| formula | symmetry | method | remark | Pockels coefficient (r62) [pm/V] | Pockels coefficient (r21) [pm/V] | Pockels coefficient (r13) [pm/V] | Pockels coefficient (r42) [pm/V] |
|---|---|---|---|---|---|---|---|
| Si2TeSe3 | Cm | r²SCAN and r²SCAN+rVV10 | signs depend on the cell's orientation | 0.05 | 0.03 | 0.03 | 0.03 |